Calculated properties

Within GFN1-xTB (tight binding), Mo$_{2}$S$_{8}$Ti (space group C2/m, No. 12) is found to have a conventional cell volume (Z = 2) of 435.2 Å³.